Simulation summary

Within r2SCAN with HSE06 band edges, Al-site Mg (MgAl) in alpha-aluminum fluoride (remark: further charges may be stable) is found to have a zero-phonon line for electron capture in charge state 0 of 7.34 eV, a lattice relaxation energy for electron capture by the 0 charge state of 2.20 eV, an avg. phonon energy (e⁻ capture at q = 0) of 57 meV, a lower bound to the Huang-Rhys S factor for electron capture at a centre in charge state 0 of 38.8, a classical electron capture barrier ΔE_b (initial charge 0) of 3.01 eV and a luminescence band maximum for radiative capture of an electron by the defect with charge 0 of 5.14 eV.